First-principles data

According to MACE-MPA-0 (machine-learned potential), intermetallic MgTiAg4 [Cmmm, orthorhombic] has a unit cell volume of 214.5 Å³ and a number of atoms in the cell of 12.

According to r2SCAN+U, NiFeHfO5 (nickel iron hafnium oxide) [Pca21, orthorhombic] has a unit cell volume of 700.8 Å³, a number of formula units Z of 8 and a volume per atom of 10.95 Å³.